Crystal, Symmetry, Functional, Density [g/cm³], Energy above competing phases [meV/atom], Cohesive energy [eV/atom], States at Fermi level [per eV per atom]
TaRe3Al4, #99, r2SCAN, 11.93, 39, 5.98, 0.22